First-principles data

According to r2SCAN, Y2Zn16Ga (R3m) has an absorption of a small sphere in water (400 to 700 nm) of 8.0 μm²/μm³ and an absorption of a small sphere in water (700 to 1350 nm) of 3.8 μm²/μm³. According to r²SCAN+rVV10, CaFe4O6 (Cmcm) has a bulk modulus of 184 GPa. At the HSE06+D3 level, sulfur (C2221) (-0.75% biaxial strain in the (001) plane) shows a theoretical smallest direct gap of 2.937 eV, an energy relative to the unstrained cell of 0.215 meV/atom and a mean in-plane stress, positive in tension of -0.098 GPa. At the r2SCAN level, LaGaV2O8 (P-3m1) shows a volume of 14 Å³ per atom.